Ta2Pt3S8 [Pbam], at 300 K
functional: DFT (r2SCAN)
median v_g (heat carriers, highest-κ direction): 2.1 km/s
median relaxation time τ of the heat carriers in the direction of maximum thermal conductivity: 32 ps

rorisite (CaClF) [P4/nmm], at 300 K
functional: DFT (r2SCAN)
median group velocity v_g of the heat carriers in the most thermally resistive direction: 1.7 km/s
median τ of heat-carrying phonons along the direction of lowest κ: 2.2 ps

Co3(C2O4)(SeO3)2 [C2/m], at 300 K
functional: r2SCAN+U
median group velocity v_g of the heat carriers in the most thermally resistive direction: 1.4 km/s
median τ of heat-carrying phonons along the direction of lowest κ: 6.5 ps

CsPrZnTe3 [Cmcm], at 300 K
functional: r2SCAN+rVV10
median group velocity v_g of the heat carriers in the most thermally resistive direction: 0.82 km/s
median τ of heat-carrying phonons along the direction of lowest κ: 14 ps

KFeS2 [C2/c], at 300 K
functional: DFT (r2SCAN)
median group velocity v_g of the heat carriers in the most thermally resistive direction: 1.3 km/s
median τ of heat-carrying phonons along the direction of lowest κ: 4.1 ps

CoTeO4 [P2/m], at 600 K
functional: r2SCAN+U+rVV10
median group velocity v_g of the heat carriers in the most thermally resistive direction: 1.3 km/s
median τ of heat-carrying phonons along the direction of lowest κ: 10 ps

PdAs2 [C2/c], at 600 K
functional: DFT (r2SCAN)
median group velocity v_g of the heat carriers in the most thermally resistive direction: 1.5 km/s
median τ of heat-carrying phonons along the direction of lowest κ: 48 ps

GaSiS3 [P-31m], at 300 K
functional: r2SCAN+rVV10
median group velocity v_g of the heat carriers in the most thermally resistive direction: 2.3 km/s
median τ of heat-carrying phonons along the direction of lowest κ: 38 ps